DFT results

PET-OMAD-S (machine-learned potential) predicts that monoclinic Cu<sub>4</sub>Zn<sub>2</sub>Si<sub>2</sub>Se<sub>7</sub>S (Pm, #6) has a unit-cell volume of 324.8 Å³ and a number of formula units Z of 1.

PET-OMAD-S+D3(BJ) (machine-learned potential) gives monoclinic ordered Sb<sub>2</sub>S<sub>1.5</sub>Se<sub>1.5</sub> (Pm, #6) a unit cell volume of 462.8 Å³ and a number of atoms in the cell of 20.

PET-OMat-S (machine-learned potential) gives cubic HfO2 (Fm-3m) a unit cell volume of 130.4 Å³ and a number of formula units Z of 4.

GFN1-xTB (tight binding) gives SnGe3 (C2/m) a cell volume V (16 atoms) of 415.6 Å³.

LAK predicts that spinel ZnCr<sub>2</sub>Se<sub>4</sub> has a cell volume V (Z = 8) of 1225 Å³ and a volume per atom of 21.87 Å³.

optB88-vdW predicts that orthorhombic In<sub>3</sub>PAsN (Imm2, #44) has a unit cell volume of 287.2 Å³ and a number of formula units Z of 2.

r2SCAN predicts that cubic Ba<sub>2</sub>BiZnO<sub>6</sub> (Fm-3m, #225) has a unit cell volume of 572.8 Å³ and a number of atoms in the cell of 40.

r2SCAN gives rhombohedral IrO<sub>3</sub> (R-3c, #167) a volume of the unit cell (hexagonal axes, Z = 6) of 257.9 Å³.

HSE06 gives HfZr2GeO8 (I-42m) a conventional cell volume (Z = 2) of 260.6 Å³.

WC gives tetragonal In<sub>2</sub>Ga<sub>2</sub>BSb<sub>5</sub> (I-4m2, #119) a unit cell volume (20 atoms) of 580.7 Å³.

r2SCAN gives rhombohedral Ti<sub>2</sub>CoAl<sub>3</sub> (R-3m, #166) a unit cell volume (hexagonal axes, 18 atoms) of 262.7 Å³ and a volume per atom of 14.59 Å³.

vdW-DF-cx predicts that tetragonal YMo<sub>5</sub> (P4/mmm, #123) has a volume of the unit cell of 101.9 Å³ and a number of formula units Z of 1.

r2SCAN predicts that tetragonal Ni<sub>9</sub>Pt<sub>2</sub>Sb (P4/mmm, #123) has a unit cell volume of 145.3 Å³, a number of formula units Z of 1 and a volume per atom of 12.11 Å³.

r2SCAN gives PbZrF6 (Cmme) a cell volume V (32 atoms) of 451.4 Å³.

r2SCAN gives tetragonal GeSe<sub>2</sub> (I-42d, #122) a cell volume V (Z = 4) of 338.4 Å³ and a volume per atom of 28.20 Å³.

PBEsol predicts that orthorhombic Na<sub>2</sub>CuSbS<sub>4</sub> (Amm2, #38) (remark: doubtful: it relaxed to a cell whose proportions differ from the given one's by over 8%) has a conventional cell volume of 396.7 Å³ and a number of atoms in the cell of 16.

r2SCAN+U predicts that monoclinic CuZn<sub>2</sub>TeO<sub>6</sub> (P2<sub>1</sub>/c, #14) has a cell volume (Z = 2) of 213.8 Å³ and a volume per atom of 10.69 Å³.

r2SCAN+rVV10 predicts that tetragonal CaTh<sub>2</sub>S<sub>3</sub> (I4/mmm, #139) has a unit cell volume of 276.5 Å³, a number of atoms in the cell of 12 and a volume per atom of 23.04 Å³.

PET-OMAD-S (machine-learned potential) gives ZnTiRh2 (Fm-3m) a conventional cell volume (16 atoms) of 217.4 Å³.

r2SCAN gives hexagonal Re<sub>2</sub>Pt<sub>4</sub>N (P6<sub>3</sub>/mmc, #194) a unit cell volume (Z = 2) of 190.8 Å³.

PBEsol predicts that tetragonal NbBAsO (P4/nmm, #129) has a conventional cell volume of 99.05 Å³, a number of atoms in the cell of 8 and a volume per atom of 12.38 Å³.

AM05 gives cubic Ba<sub>2</sub>AlNbO<sub>6</sub> (Fm-3m, #225) a volume of the conventional unit cell of 504.6 Å³ and a number of formula units Z of 4.

PBEsol gives cubic YbPo (Fm-3m, #225) a unit cell volume (8 atoms) of 256.5 Å³.

r2SCAN predicts that orthorhombic Mg<sub>3</sub>TaN<sub>3</sub> (Cmcm, #63) has a volume of the conventional unit cell (28 atoms) of 366.6 Å³ and a volume per atom of 13.09 Å³.